According to PBE, CoMgO2 in Pmn21, #31 (remark: not the ground state) has a volume of the conventional unit cell of 96.49 Å³ and a number of atoms in the cell of 8. At the r2SCAN level, CeInZn in P63/mmc, #194 shows a volume of the conventional unit cell of 149.3 Å³, a number of formula units Z of 2 and a volume per atom of 24.88 Å³.